Formula & Symmetry & Case & Functional & Result \\
\hline
(10$\bar{1}$0) D019 yttrium trialuminide surface & - & Y-terminated, with Al beneath & r2SCAN & displacement of surface yttrium atoms away from the middle of the slab -0.15 angstrom \\
PuOF (plutonium oxyfluoride) & P4/nmm & (001)-oriented surface, F-terminated, with Pu beneath & r2SCAN & displacement of surface fluorine atoms away from the middle of the slab -0.36 angstrom \\
(010) InGa$_{2}$As$_{3}$ surface & Cc & InGaAs-terminated, with As beneath & r²SCAN+rVV10 & displacement of surface indium atoms away from the middle of the slab -0.42 angstrom; displacement of surface gallium atoms away from the middle of the slab -0.49 angstrom; displacement of surface arsenic atoms away from the middle of the slab 0.22 angstrom \\
TbPd2Si2 & I4/mmm & (101) surface, ending in half a plane of Tb over Pd & r2SCAN & displacement of surface terbium atoms away from the middle of the slab -0.35 angstrom \\